Compound	Symmetry	Theory	Remark	Result
Al<sub>2</sub>Se<sub>3</sub>	Cc	r2SCAN+rVV10 and r2SCAN	signs depend on the cell's orientation	piezoelectric strain coefficient (d11) -3.1 pC/N; piezoelectric strain coefficient (d12) 2.5 pC/N; piezoelectric strain coefficient (d13) 0.4 pC/N; piezoelectric strain coefficient (d15) -2.1 pC/N; piezoelectric strain coefficient (d24) 1.7 pC/N; piezoelectric strain coefficient (d26) 3.7 pC/N
Mg4B6O12S	I-43m	DFT (r2SCAN)	signs depend on the cell's orientation	piezoelectric strain coefficient (d14) 4.6 pC/N
Bi<sub>2</sub>MnGaO<sub>6</sub>	P1	r2SCAN+U and HSE06	signs depend on the cell's orientation	piezoelectric strain coefficient (d31) 16.4 pC/N; piezoelectric strain coefficient (d32) 19.3 pC/N; piezoelectric strain coefficient (d33) -59.1 pC/N; piezoelectric strain coefficient (d34) -14.3 pC/N; piezoelectric strain coefficient (d35) 3.7 pC/N; piezoelectric strain coefficient (d36) -1.2 pC/N
CdAl<sub>4</sub>P<sub>4</sub>Se	R3m	DFT (r2SCAN)	signs depend on the cell's orientation	piezoelectric strain coefficient (d15) -0.5 pC/N; piezoelectric strain coefficient (d22) -0.4 pC/N; piezoelectric strain coefficient (d31) -0.4 pC/N; piezoelectric strain coefficient (d33) 1.0 pC/N